Computed values

Crystal & Space group & Theory & Remark & Result \\
\hline
Ac$_2$Pt$_3$Si & P6/mmm & DFT-PBEsol & - & volume of the conventional unit cell (12 atoms) 280.4 Å³; volume per atom 23.37 Å³ \\
W$_5$Ta & Cmmm & DFT-PBE & - & volume of the conventional unit cell 196.9 Å³; number of formula units Z 2 \\
CsIr2P2 & I4/mmm & r2SCAN+rVV10 & - & volume of the conventional unit cell (Z = 2) 220.3 Å³ \\
bismuth antimonide & R3m & DFT-HSE06 & - & volume of the conventional unit cell (hexagonal axes) 202.3 Å³; number of formula units Z 3; volume per atom 33.72 Å³ \\
Ga$_3$PAs$_2$ & Imm2 & PET-OMAD-S (machine-learned potential) & - & volume of the conventional unit cell 261.4 Å³; number of formula units Z 2 \\
Nb$_3$Cr & Immm & MACE-MPA-0 (machine-learned potential) & - & volume of the conventional unit cell (8 atoms) 131.3 Å³ \\
WPdNi$_2$ & I$\bar{4}$m2 & DFT-HSE06 & - & volume of the conventional unit cell (Z = 2) 100.6 Å³ \\
Pb$_6$Sn$_2$Te$_3$S$_5$ & Cm & DFT-r2SCAN & - & volume of the conventional unit cell 967.2 Å³; number of atoms in the cell 32 \\
CSi$_3$ & P$\bar{4}$m2 & PET-OMAD-S (machine-learned potential) & - & volume of the conventional unit cell 58.38 Å³; number of atoms in the cell 4 \\
Pd$_3$Pt$_3$B$_2$ & Cmcm & DFT-r2SCAN & - & volume of the conventional unit cell 427.8 Å³; number of atoms in the cell 32 \\
Na$_2$Li$_2$SrP$_2$ & R$\bar{3}$m & LAK & - & volume of the conventional unit cell (hexagonal axes, 21 atoms) 435.3 Å³ \\
CdSnBr$_6$ & R$\bar{3}$ & DFT-r2SCAN & - & volume of the conventional unit cell (hexagonal axes, Z = 3) 722.3 Å³ \\
SnPbSi$_2$Ge$_4$ & I$\bar{4}$ & GFN1-xTB (tight binding) & - & volume of the conventional unit cell 417.2 Å³; number of formula units Z 2; volume per atom 26.07 Å³ \\
1T-PtSe2 & P-3m1 & rev-vdW-DF2 & - & volume of the conventional unit cell (Z = 1) 61.72 Å³; volume per atom 20.57 Å³ \\
La$_3$Ni$_2$N$_6$ & I4/mmm & PET-MAD-S 1.6 (machine-learned potential) & not the ground state & volume of the conventional unit cell (Z = 2) 305.2 Å³ \\
Ba5In4Te4S7 & Imm2 & rVV10 & - & volume of the conventional unit cell (40 atoms) 1301 Å³ \\
Y$_2$ScInN$_4$ & P2/m & DFT-PBEsol & - & volume of the conventional unit cell (8 atoms) 104.7 Å³ \\
dizirconium carbide & R$\bar{3}$m & DFT-r2SCAN & - & volume of the conventional unit cell (hexagonal axes) 156.0 Å³; number of atoms in the cell 9 \\
HfCuSi & Pnma & DFT-PBE & - & volume of the conventional unit cell 183.5 Å³; number of atoms in the cell 12; volume per atom 15.29 Å³ \\
CoFeAlO$_4$ & Imma & r2SCAN+U & - & volume of the conventional unit cell (28 atoms) 282.2 Å³; volume per atom 10.08 Å³ \\
LaCu$_2$ & P6/mmm & DFT-r2SCAN & - & volume of the conventional unit cell (Z = 1) 61.87 Å³ \\
Rb$_2$LiVO$_4$ & Cmc2$_1$ & r2SCAN+rVV10 & - & volume of the conventional unit cell (Z = 4) 526.7 Å³; volume per atom 16.46 Å³ \\
Zr$_8$Pt$_2$AgAu & I4/mmm & DFT-HSE06 & - & volume of the conventional unit cell (24 atoms) 493.6 Å³ \\
Cd$_2$HgS$_3$ & P3m1 & Stillinger-Weber (force field) & - & volume of the conventional unit cell 149.6 Å³; number of formula units Z 1; volume per atom 24.94 Å³ \\